At the r²SCAN level, PrPm₅N₆ (space group C2/m) (remark: 4f levels left out) shows a theoretical Eg (direct) of 0.26 eV.

According to r²SCAN+rVV10, a (100)-oriented CuGe₂As₃ surface (space group Cc) has a surface energy γ of 0.9 J m-2.

At the r²SCAN level, Sm₃OsO₇ (space group Cmcm) shows a shear elastic modulus of 81.3 GPa, a tensile modulus of 206 GPa, a Poisson's coefficient ν of 0.27, a calculated density of 8.42 g/cm³, a B of 142 GPa and a Ranganathan–Ostoja-Starzewski anisotropy index of 0.36.

According to r²SCAN, Na₂ZnGe (space group Cmcm) has a net magnetization of 0.0 Bohr magnetons per atom.